DFT results

Ca2GeS4 (Pnma), (100) surface, ending in Ca over 2 S, from the bulk band edges by HSE06 hybrid DFT -> surface electron affinity 3.57 eV
Al3 Cd1 Sr1 (I4mm, no. 107) by r2SCAN meta-GGA -> shear modulus 41 GPa, Young's modulus 99 GPa
C6 Si3 Ta1 Ti2 (P3m1, no. 156) by PET-MAD-S 1.6 (machine-learned potential) -> lowest optical phonon at the zone centre (negative if imaginary) 74.10 cm⁻¹
Pt2 Si2 Sn1 (P6₃/mmc, no. 194) by r2SCAN meta-GGA -> superconducting temperature at other mu star (0.10) 0.62 K, superconducting temperature at other mu star (0.16) 0.10 K
Ga2 S1 Se2 (Cm, no. 8) by HSE06+D3(BJ) -> volume 21.3 Å³ per atom
GaSe (C2/m), Sb on Se's site, site 4i at 0.34 0 0.32 by r2SCAN+rVV10 with HSE06 band edges (remark: further charges may be stable) -> unpaired electrons (charge 0) 1, unpaired electrons (charge -1) 0.00
Al3 Cu2 (P3̄m1, no. 164), zirconium on the aluminum site (ZrAl) (6-fold site), on 1 of 27 sublattice sites by PET-OMat-S (machine-learned potential) -> substitution energy 0.85 eV
Nb4 Pt1 (Fmmm, no. 69) by DFT (PBEsol) -> lowest optical phonon at the zone centre (negative if imaginary) 47.93 cm⁻¹